DFT results

formula; symmetry; system; functional; remark; result
calcium peroxide (CaO2); C2/c, no. 15; -; r2SCAN; doubtful; average electron effective mass 0.94 m0
intermetallic YPd4Au2; I4/mmm, no. 139; -; r2SCAN; -; "per-atom electron population of the occupied Y(4d) states 1.7; normalized first moment of the occupied Y 4d projected density of states about EF -2.99 eV; per-atom electron population of the occupied Pd(4d) states 9.4; normalized first moment of the occupied Pd 4d projected density of states about EF -2.53 eV; per-atom electron population of the occupied Au(5d) states 9.7; normalized first moment of the occupied Au 5d projected density of states about EF -4.50 eV"
cesium rubidium plutonium oxide Cs2Rb3PuO6; C2/m, no. 12; -; r2SCAN; -; "formation energy relative to the convex hull 13 meV/atom; cohesive energy 4.03 eV per atom; mass per unit volume 5.42 g/cm³; formation energy with SOC -2.091 eV per atom"
Sc2ZrGe5Se (001); Pmmn, no. 59; -; r2SCAN; -; work function 4.9 eV
Pt3Sn(111) on InTaO4(010) (wolframite structure); -; -; r2SCAN+rVV10; this method failed a lab check: a work of adhesion's change between two substrates; "ideal work of separation 1.38 J/m2; work of adhesion Wad (at most 2γ_metal) 1.38 J/m2; contact angle θ 101 deg"
CrTeCl; P3m1, no. 156; -; r2SCAN+rVV10; -; "formation energy relative to the convex hull 14 meV/atom; cohesive energy 3.47 eV per atom; mass per unit volume 4.87 g/cm³; formation energy with SOC -0.943 eV per atom"
cesium neodymium cadmium telluride CsNdCdTe3; Cmcm, no. 63; -; r2SCAN+rVV10; 4f moments left out; magnetization M 0.0 Bohr magnetons per atom
KNaTeO3·3H2O; P31c, no. 159; evaluated at temperature T = 300 K; r2SCAN; -; cubic-to-harmonic force ratio in percent at classical thermal displacements 21
Mo4C15O4N3Cl8; Amm2, no. 38; -; r2SCAN; -; "plasma energy (minimum over polarisation directions) 0.20 eV; principal plasma energy ratio ħω_p,mid/ħω_p,max 0.30; α_sol (flat surface) 60 %; visible light transmittance of a film 10 nm thick 87 %; plasmonic FOM (−Re ε/Im ε) at 633 nm 0.00; reflectance at 633 nm 37 %"
cubic NiMnSb(100)/orthorhombic Sr3As4(110) Schottky contact; -; -; r2SCAN+rVV10 with HSE06 band edges; this method failed a lab check: a barrier's change between two metals on one substrate; "n-type Schottky barrier 0.418 eV; p-type Schottky barrier 0.712 eV"
ZrRhSb; F-43m; -; r2SCANh; -; theoretical VBM–CBM gap 1.7 eV
chalcopyrite zinc tin antimonide; -; -; r2SCAN+rVV10; -; "elastic constant C11 74.1 GPa; elastic constant C12 38.5 GPa; elastic constant C13 37.6 GPa; elastic constant C33 75.2 GPa; elastic constant C44 35.3 GPa; elastic constant C66 35.8 GPa"
Ba2Au2P; C2/m; -; r2SCAN+rVV10; -; DOS(EF) (with SOC) 0.47 per eV per atom
fcc Al(111)/orthorhombic InOF(100) Schottky contact; -; -; r2SCAN+rVV10 with HSE06 band edges; this method failed a lab check: a barrier's change between two metals on one substrate; "n-type Schottky barrier -0.461 eV; p-type Schottky barrier 3.60 eV"
ScIrGaAl4; P4/mmm; -; r2SCAN; -; worst-axis ρ0λ 29.0 ×10⁻¹⁶ Ω m²
Al5C3N; P63mc; Al vacancy, site 2b at 1/3 2/3 0.89; HSE06; -; "(2-/3-) thermodynamic transition level above the valence band edge 1.14 eV; (2-/3-) thermodynamic transition level below the conduction band edge 0.49 eV"
24R-SiC; R3m; C vacancy, site 3a at 0 0 0.24; HSE06; -; "(2+/+) thermodynamic transition level above the valence band edge 1.49 eV; (2+/+) thermodynamic transition level below the conduction band edge 1.12 eV; (+/0) thermodynamic transition level above the valence band edge 1.67 eV; (+/0) thermodynamic transition level below the conduction band edge 0.94 eV"
hafnium zirconium oxide Hf3ZrO8; I-42m, no. 121; Co incorporated on the Hf sublattice (CoHf), Wyckoff position 4d (0, 0.5, 0.25); r2SCAN with HSE06 band edges; further charges may be stable; "(3+/2+) thermodynamic transition level above the valence band edge 1.17 eV; (3+/2+) thermodynamic transition level below the conduction band edge 4.98 eV; (2+/0) thermodynamic transition level above the valence band edge 1.43 eV; (2+/0) thermodynamic transition level below the conduction band edge 4.73 eV; (0/-) thermodynamic transition level above the valence band edge 1.54 eV; (0/-) thermodynamic transition level below the conduction band edge 4.62 eV"
Mg6GeO8; Fm-3m, no. 225; Ge antisite on the Mg site (GeMg); r2SCAN with HSE06 band edges; further charges may be stable; "0–0 transition energy for hole capture starting from charge state 0 3.80 eV; reorganization energy for hole capture by the q = 0 defect 1.35 eV; mean energy of the phonons coupled to hole capture by a centre of charge 0 69 meV; Huang–Rhys factor (lower bound) for hole capture in the 0 charge state 19.6; classical hole capture barrier (q = 0) 1.11 eV; emission maximum assuming radiative hole capture by a center of charge 0 2.45 eV"
cesium holmium silver telluride CsHo2Ag3Te5; Cmcm, no. 63; -; r2SCAN+rVV10; -; bulk modulus B 39 GPa
intermetallic LiTaIrIn; F-43m, no. 216; -; vdW-DF-cx; -; heat of formation -0.4 eV per atom
intermetallic Ti2Rh5Ir; Pbam, no. 55; -; r2SCAN; -; electronic DOS at the Fermi energy 0.74 per eV per atom
Ba3GaSe4Cl; Pnma, no. 62; -; r2SCAN+rVV10 shifted to the HSE06 gap; -; "long-wavelength refractive index 2.24; clamped-ion dielectric permittivity ε(∞) 5.03; refractive index at a wavelength of 589 nm 2.35; birefringence Δn at long wavelengths 0.055; birefringence Δn at 589 nm 0.061; Abbe number Vd 16"
NaSr4F10; C2/m; -; r2SCAN; -; cell volume per atom 16 Å³ per atom
C28H28CdCl2N8; P-1, no. 2; -; r2SCAN+rVV10; -; "K/G 3.56; longitudinal acoustic velocity 3.63 km s⁻¹; shear sound velocity 1.64 km s⁻¹; average elastic wave velocity vm 1.85 km s⁻¹; Debye characteristic temperature 256 K; κL,min 0.83 W/(m K)"
intermetallic SrLaAu3; Cmcm, no. 63; -; r2SCAN; -; "mean Bader charge on strontium atoms 1.47 e; mean Bader charge on lanthanum atoms 1.56 e; mean Bader charge on gold atoms -1.01 e"
InGaSSe2; Cc, no. 9; -; PBEsol; -; average electron effective mass 0.14 m0
Cu4Ag; P4/nmm; -; r2SCAN; -; "mean Bader charge on copper atoms 0.01 e; mean Bader charge on silver atoms -0.05 e"
neodymium tantalum oxide Nd3TaO7; C2221, no. 20; -; r2SCAN; -; "clamped-ion dielectric permittivity ε(∞) 4.34; optical index n 2.08; Δn 0.037; sub-bandgap reflectance 0.123; high-frequency polarizability α∞ 20.3 Å³ per formula unit"
Li2CaMgBr4Cl2; P1, no. 1; -2% uniaxial deformation along [010]; HSE06; -; theoretical Eg^dir 5.918 eV
La(CN2)Br; P21/m, no. 11; -; r2SCAN; -; "one-dimensional r.m.s. amplitude of vibration of lanthanum atoms at 298 K 0.081 Å; one-dimensional r.m.s. amplitude of vibration of carbon atoms at 298 K 0.086 Å; one-dimensional r.m.s. amplitude of vibration of nitrogen atoms at 298 K 0.096 Å; one-dimensional r.m.s. amplitude of vibration of bromine atoms at 298 K 0.097 Å"
Mg3ZnO4; P-43m; O vacancy; DD-RSH-CAM; further charges may be stable; "(2+/+) thermodynamic transition level above the valence band edge 3.54 eV; (2+/+) thermodynamic transition level below the conduction band edge 2.94 eV; (+/0) thermodynamic transition level above the valence band edge 4.27 eV; (+/0) thermodynamic transition level below the conduction band edge 2.22 eV"